crystal, symmetry, functional, result
InGaSSe, R3m, rev-vdW-DF2, elastic modulus C13 11.56 GPa; elastic modulus C33 34.28 GPa; elastic modulus C44 10.57 GPa; Hill-averaged Poisson ratio 0.247
Mg2Zn4S3Te3, P3m1, SG4, elastic modulus C13 34.94 GPa; elastic modulus C33 99.37 GPa; elastic modulus C44 13.02 GPa; Hill-averaged Poisson ratio 0.345; isotropic aggregate V_P 4.220 km/s; transverse elastic wave velocity in the polycrystal 2.050 km/s
Ag2Bi2O2SSe, P4mm, rev-vdW-DF2, elastic modulus C13 55.33 GPa; elastic modulus C33 97.99 GPa; elastic modulus C44 31.00 GPa; Hill-averaged Poisson ratio 0.312; isotropic aggregate V_P 3.814 km/s; transverse elastic wave velocity in the polycrystal 1.993 km/s
K2HgSiSe4, I-42m, r²SCAN, elastic modulus C13 10.34 GPa; elastic modulus C33 76.79 GPa; elastic modulus C44 8.39 GPa; Hill-averaged Poisson ratio 0.285; isotropic aggregate V_P 2.969 km/s; transverse elastic wave velocity in the polycrystal 1.627 km/s
MgCd5ZnTe7, R3m, PBEsol, elastic modulus C13 28.06 GPa; elastic modulus C33 69.49 GPa; elastic modulus C44 12.47 GPa; Hill-averaged Poisson ratio 0.343; isotropic aggregate V_P 3.310 km/s; transverse elastic wave velocity in the polycrystal 1.617 km/s
SrHOBr, P63mc, vdW-DF2, elastic modulus C13 19.25 GPa; elastic modulus C33 58.96 GPa; elastic modulus C44 8.82 GPa; Hill-averaged Poisson ratio 0.336; isotropic aggregate V_P 3.827 km/s; transverse elastic wave velocity in the polycrystal 1.904 km/s
YScCu, I4mm, PBEsol, elastic modulus C13 47.45 GPa; elastic modulus C33 96.26 GPa; elastic modulus C44 36.22 GPa; polarization-averaged intraband plasma energy 2.789 eV; unscreened plasma energy in the basal plane 3.288 eV; Drude plasma energy ħω_p along the c axis 1.311 eV
CuNiGaAl, P4mm, PBEsol, elastic modulus C13 136.4 GPa; elastic modulus C33 170.9 GPa; elastic modulus C44 90.41 GPa; polarization-averaged intraband plasma energy 6.798 eV; unscreened plasma energy in the basal plane 7.092 eV; Drude plasma energy ħω_p along the c axis 6.167 eV
CrPt2Ni, P4/mmm, PBEsol, elastic modulus C13 185.4 GPa; elastic modulus C33 354.7 GPa; elastic modulus C44 143.4 GPa; maximum spin magnetic moment on a single atom 2.526 Bohr magnetons; Hill-averaged Poisson ratio 0.291